Simulation summary

| Formula | Symmetry | Case | Functional | Remark | Result | measured |
|---|---|---|---|---|---|---|
| K₂S₂O₈ | P1̄ | - | r2SCAN shifted to the HSE06 gap | - | direct-transition absorption onset at α = 1 × 10⁴ cm⁻¹ 6.38 eV; theoretical E_onset − Eg 0.05 eV; direct-transition absorption onset at α = 10 × 10⁴ cm⁻¹ 7.58 eV; optical absorption coefficient for vertical transitions at a wavelength of 589 nm 0.00 per μm; ideal PCE at 0.5 μm absorber thickness (direct transitions only) 0.0 % | - |
| CeSi2P6 | Cmc21 | - | r2SCAN | - | V/N 21 Å^3/atom | - |
| spinel CoCr2O4 | Fd-3m | (110) surface, ending in half a plane of O over half a plane of Cr, half a plane of O and CoCrO2, from the bulk band edges | r2SCAN+U | - | surface ionization potential (IP) 6.0 eV | - |
| ordered AgTe₀.₅S₁.₅ (010) | Cc | terminated by S over Ag and S, from the bulk band edges | HSE06 | - | surface ionization potential (IP) 5.9 eV | - |
| Ca₂Al₂O₅ | Fmmm | Li_Ca | r2SCAN with HSE06 band edges | further charges may be stable | ZPL of the conduction-band-to-defect transition (initial charge state 0) 4.10 eV; relaxation energy for electron capture in charge state 0 1.07 eV; mean phonon energy ħω for electron capture at q = 0 71 meV; lower bound to the Huang-Rhys S factor for electron capture at a centre in charge state 0 15.1; classical barrier for electron capture by multiphonon emission at a center of charge 0 2.15 eV; photoluminescence peak energy for radiative recombination of a conduction-band electron with the defect in charge state 0 3.03 eV | - |
| monoclinic ZrO2 | P21/c | interstitial F next to interstitial H | r2SCAN | F_i–H_i can rearrange into a lower defect | metastable (0/-) CTL above the VBM 4.32 eV; metastable (-/2-) CTL above the VBM 2.79 eV | - |
| ScTiZn₂ | P4/mmm | - | r2SCAN | - | mean Bader atomic volume of scandium 11.6 Å3; mean Bader atomic volume of titanium 13.5 Å3; mean Bader atomic volume of zinc 21.3 Å3 | - |
| ordered Sr₀.₅Ca₁.₅Ge | Pmc2₁ | V_Ca, site 2b at 0.5 0.18 0.67, in the growth that favours it most | r2SCAN with HSE06 band edges | further charges may be stable | formation energy (charge +4, Fermi level at VBM) 2.40 eV; formation energy (charge +2, Fermi level at VBM) 1.96 eV; formation energy (charge +1, Fermi level at VBM) 2.11 eV; formation energy (charge -1, Fermi level at VBM) 2.06 eV; formation energy (charge -2, Fermi level at VBM) 2.10 eV | - |
| La₂Cu₃SnGe₄ | P4̄m2 | - | r2SCAN | - | mean net atomic charge of La from Bader analysis 1.53 e; mean net atomic charge of Cu from Bader analysis -0.23 e; mean net atomic charge of Sn from Bader analysis 0.06 e; mean net atomic charge of Ge from Bader analysis -0.61 e | - |
| KMnPuTe₃ | P2₁/m | - | r2SCAN+rVV10 | - | hole effective density of states (Nv) at room temperature 2e+20 cm^-3; energy separation to the next valence band of the same spin 0.03 eV; energy separation between the spin-up and spin-down valence-band maxima 0.43 eV | - |
| beta-Cs₂SO₄ | - | - | LAK | - | formation enthalpy -2.1 eV/atom | formation enthalpy = -1420 kJ/mol (II, 298 K) |
| Pm-3m RuAl(100) on R-3m NaLuS2(0001), fit 4 | - | - | r2SCAN+rVV10 with HSE06 band edges | this method failed a lab check: a barrier's change between two metals on one substrate | n-type Schottky barrier height 0.675 eV; p-type Schottky barrier height 2.57 eV | - |
| melt-quenched amorphous Si₂₁Ag₁₅Te₅₆Se₈ | - | - | r2SCAN+rVV10 | a learned potential made the glass; this method failed its lab check; its conductivities tend to be low | κAF at room temperature 0.145 W/(m K); thermal diffusivity (300 K) 0.113 mm²/s | - |
| interface between Ni(001) and matlockite-structured BiOCl(001) | - | - | r2SCAN+rVV10 | this method failed a lab check: a work of adhesion's change between two substrates | work of separation 0.66 J m⁻²; adhesion energy Wad (capped at twice the metal's surface energy) 0.66 J m⁻²; contact angle θ 141 degrees | - |
| Sr2Zn12Al5 | R-3m | - | r2SCAN | - | lightness (L*) 89; CIELAB red-green coordinate a* -1; b* 0.00; CIE 1976 a,b chroma 1 | - |
| V9Te8 | P1 | - | r2SCAN | - | hole effective mass along a direction 7° from [101̄] 3.6 m₀; mh* (19° from b*) 5.7 m₀; hole effective mass along a direction 13° from [111] 10 m₀ | - |
| PbZn3Te4 | R3m | - | r2SCAN | - | formation enthalpy -0.5 eV/atom | - |
| Ca₅MgSe₆ | C2/m | at 300 K | r2SCAN+rVV10 | - | frequency below which phonons contribute 50% of κL 60 cm⁻¹; frequency below which phonons contribute 90% of κL 127 cm⁻¹ | - |
| Ag₃Sn₂Si₃P₆ | I4̄3m | - | HSE06 with spin–orbit coupling | - | intrinsic S at room temperature -237 μV K⁻¹; intrinsic S at 600 K -56 μV K⁻¹; intrinsic S at 900 K -8 μV K⁻¹ | - |
| Mn₃OF₅ | C2/m | - | r2SCAN+U | - | elastic modulus c46 9.3 GPa | - |
| Ba₄SrN₂S₂ | C2/m | - | PBEsol | - | V/N 28 Å^3/atom | - |
| CsGaP2 | P212121 | - | r2SCAN | - | compression modulus 34 GPa | - |
| SnHgTeSe | Cm | - | PET-MAD-S 1.6 (machine-learned potential) | without LO-TO splitting | ω_max(Γ) 159 cm⁻¹ | - |
| K3Na3N2O8 | Pbcn | - | r2SCAN | - | V/N 13 Å^3/atom | - |
| Ca3YSc3Te8 | R-3m | - | r2SCAN+rVV10 | - | occupied Te 5p band center relative to the Fermi level -3.74 eV | - |
| LaNiO₄ | P1̄ | - | HSE06 | - | total magnetic moment per atom 0.2 μB per atom | - |
| Cu₂HgSiSe₄ (110) | Pmn2₁ | terminated by HgSe over CuSe, from the bulk band edges | HSE06 | - | surface ionization potential (IP) 5.3 eV | - |
| Hf₂SnS₄Se₂ | Cm | - | r2SCAN+rVV10 | - | theoretical minimum direct band gap 1.051 eV | - |
| MgTiIrGa | F4̄3m | - | MACE-MPA-0+D3(BJ) (machine-learned potential) | - | V/N 15 Å^3/atom | - |
| Sr₂Cu₃Ga₅ | P4̄m2 | - | r2SCAN | - | width of the hyperbolic frequency range 0.00 eV; mean imaginary part of the interband dielectric function from 800 to 2500 nm 35 | - |
| orthorhombic Gd₂TiO₅ | - | - | r2SCAN | - | gravimetric heat capacity (T = 300 K) 0.358 J/(g K) | - |
| apatite-type Ba₁₀(PO₄)₆S | - | hole transport | HSE06 with spin–orbit coupling | The holes are so heavy that they may hop rather than move in bands, which the calculation assumes | S (600 K, doping 1e+18 cm⁻³) 738 μV K⁻¹; S (600 K, doping 1e+19 cm⁻³) 539 μV K⁻¹; S (600 K, doping 1e+20 cm⁻³) 340 μV K⁻¹; S (600 K, doping 1e+21 cm⁻³) 128 μV K⁻¹ | - |